First-principles data

| formula | symmetry | functional | net magnetic moment per formula unit [μB] |
|---|---|---|---|
| LiMg2Ga intermetallic | P63/mmc, no. 194 | r2SCAN meta-GGA | 0.00 |